Simulation summary

| Formula | Space group | Functional | Density of electronic states g(E) within roughly 0.2 eV on either side of the Fermi level [states/eV per atom] | Average band velocity magnitude at E<sub>F</sub> [10⁵ m/s] | Direction-averaged Drude plasma frequency [eV] | Drude plasma frequency for light polarized in the basal plane [eV] | Intraband plasma frequency ω<sub>p</sub> (E ∥ c) [eV] | ρ<sub>0λ</sub> averaged over transport directions [10⁻¹⁶ Ω m²] |
|---|---|---|---|---|---|---|---|---|
| TiHf<sub>3</sub> | No. 123 | PBEsol | 1.672 | 3.103 | 5.848 | 5.349 | 6.736 | 6.006 |